amorphous Te61Se27Si7Ge5 by r2SCAN+rVV10 (remark: a learned potential made the glass) => density ρ 5.027 g cm⁻³, Young's modulus E 16.504 GPa, average CN 2.367, average bond length 2.614 Å, energy of formation from the elements -0.018 eV atom⁻¹
Zr3ON (R-3) by DFT (r2SCAN) => second-order elastic constant C11 352 GPa, second-order elastic constant C12 111 GPa, second-order elastic constant C13 122 GPa, second-order elastic constant C33 337 GPa, second-order elastic constant C44 106 GPa, second-order elastic constant C14 -10.5 GPa